## C25H25BrO5 in P1, No. 1
HSE06 results
calculated energy band gap: 4.2 eV

## Au3VTe4 in P-43m, No. 215
LDA results
lowest optical phonon frequency at Γ (imaginary shown as negative): 36.65 cm^-1

## AgCr5S8 in P21/m, No. 11
r2SCAN results
44 component of the elastic stiffness tensor in Voigt notation: 10.2 GPa
55 component of the elastic stiffness tensor in Voigt notation: 9.1 GPa
66 component of the elastic stiffness tensor in Voigt notation: 50.7 GPa
15 component of the elastic stiffness tensor in Voigt notation: 4.1 GPa
25 component of the elastic stiffness tensor in Voigt notation: 1.6 GPa
35 component of the elastic stiffness tensor in Voigt notation: 8.3 GPa

## F-43m NiMnSb(110)/R-3m CdCN2(01-12) stack
r²SCAN+rVV10 with HSE06 band edges results
remark: this method failed a lab check: a barrier's change between two metals on one substrate
n-type Schottky barrier: 1.65 eV
p-type Schottky barrier: 1.94 eV

## CsYCdSe3 in Cmcm, No. 63, In substitutional on Cd (In_{Cd}), under the most favorable growth conditions for the defect
r²SCAN+rVV10 with HSE06 band edges results
formation energy at the VBM for charge state +1: -1.27 eV
formation energy at the VBM for charge state -1: 3.57 eV

## MnCoPdGa in F-43m, No. 216
r2SCAN results
local magnetic moment on Mn: 3.68 μB
local magnetic moment on Co: 1.48 μB
local magnetic moment on Pd: 0.23 μB
local magnetic moment on Ga: -0.08 μB

## monoclinic copper germanium sulfide, Gd substitutional on Cu (Gd_{Cu}), Wyckoff position 4a at (0, 0.08, 0), chemical potentials most favourable to the defect
r²SCAN with HSE06 band edges results
remark: further charges may be stable
formation energy at the VBM for charge state 0: 3.08 eV
formation energy at the VBM for charge state -1: 4.37 eV
formation energy at the VBM for charge state -2: 5.69 eV

## Pb2SeS in R-3m, No. 166
r²SCAN+rVV10 results
electron effective mass: 0.18 m_e

## Gd3RbNa2S6 in C2/m, No. 12
B3PW91 results
calculated energy band gap: 3.3 eV

## KMnScS3 in Cmcm, No. 63
r2SCAN results
principal component of the electric field gradient at the potassium site: 0.90 ×10²¹ V/m²
K quadrupolar asymmetry parameter η_Q: 0.53
K quadrupolar coupling constant C_Q (absolute value): 1.31 MHz
highest pure quadrupole resonance frequency of potassium: 0.686 MHz
principal component of the electric field gradient at the manganese site: -3.19 ×10²¹ V/m²
Mn quadrupolar asymmetry parameter η_Q: 0.10

## LaCrTaO6 in P-31c, No. 163
r²SCAN+U results
formation energy: -3.0 eV/atom

## Hf2TiPd in P4/mmm, No. 123
r2SCAN results
number of electrons in occupied 5d states per Hf atom: 3.0
DOS-weighted average of E − E_F over occupied Hf 5d states: -1.97 eV
number of electrons in occupied 3d states per Ti atom: 2.9
DOS-weighted average of E − E_F over occupied Ti 3d states: -1.19 eV
number of electrons in occupied 4d states per Pd atom: 9.2
DOS-weighted average of E − E_F over occupied Pd 4d states: -4.07 eV

## Be3HgS4 in P-43m, No. 215
HSE06 results
cell volume per atom: 17 A^3/atom

## C10H4O2S2 in P21/c, No. 14
r²SCAN+rVV10 shifted to the HSE06 gap results
calculated blueshift of the absorption onset from the bandgap: 0.27 eV
threshold energy for direct absorption of 10 per micrometer: 2.90 eV
direct absorption coefficient at 589 nm: 0.00 per μm
theoretical maximum power conversion efficiency of a 0.5 μm thick solar cell from direct absorption: 7.5 %

## In2GeS5 in P1, No. 1
PBEsol results
electron effective mass: 0.25 m_e

## Tl2AgPdF6 in I4/m, No. 87
r2SCAN results
distance between the nearest palladium and fluorine atoms: 2.04 Å
distance between the nearest silver and fluorine atoms: 2.25 Å
distance between the nearest thallium and fluorine atoms: 2.97 Å